{"formula": "CuIn intermetallic", "sg": "C2/m", "case": "Hg_In center (next to 6 Cu and 6 In), 1 out of 15", "xc": "HSE06 hybrid DFT", "density of states within about 0.4 eV of the Fermi level [states/eV per atom]": 0.198}
{"formula": "lanthanum gold antimonide (La₃Au₃Sb₄)", "sg": "I-43d", "case": "holes", "xc": "r²SCAN+SOC", "remark": "The undoped crystal's own electrons and holes change the coefficient by 10 μV/K or more up to 10¹⁸ per cm³ at 600 K and up to 10¹⁹ at 900 K, and the second set's often at heavier doping and lower temperature too. Those values, of which some even have their sign reversed, hang on the gap, and on giving electrons and holes the same relaxation time. r2SCAN usually makes a gap too narrow. HSE06 gives these bands a gap of 0.77 eV", "highest power factor over relaxation time (300 K) [×10¹⁰ W/(m K² s)]": 11, "highest power factor over relaxation time (600 K) [×10¹⁰ W/(m K² s)]": 23, "highest power factor over relaxation time (900 K) [×10¹⁰ W/(m K² s)]": 30}
{"formula": "cubic LaRu₂(110) on cubic SiGe(110)", "xc": "r²SCAN+rVV10 with HSE06 band edges", "remark": "this method failed a lab check: a barrier's change between two metals on one substrate", "electron barrier [eV]": 0.857, "hole barrier [eV]": 0.151}
{"formula": "BaCu(SeO3)2", "sg": "Pmn21", "xc": "r2SCAN meta-GGA", "energy above hull [meV/atom]": 9, "cohesive energy [eV/atom]": 4.24, "density [g/cm³]": 4.77}
{"formula": "Ba₄PBiO", "sg": "I4mm", "xc": "DFT (PBEsol)", "volume [Å³ per atom]": 33.8}
{"formula": "LiMn3S4F2", "sg": "P-3m1", "xc": "r²SCAN+rVV10", "permittivity at 633 nm (ε1)": 5.3, "permittivity at 633 nm (ε2)": 5.9}
{"formula": "Sc₆Ge₂PSe₃", "sg": "C2/m", "xc": "r2SCAN meta-GGA", "nearest neighbours (Sc–P) [Å]": 2.65, "nearest neighbours (Sc–Ge) [Å]": 2.66, "nearest neighbours (Sc–Se) [Å]": 2.77}
{"formula": "LaTh2PuS4", "sg": "P2/m", "xc": "HSE06 hybrid DFT", "calculated band gap [eV]": 0.00}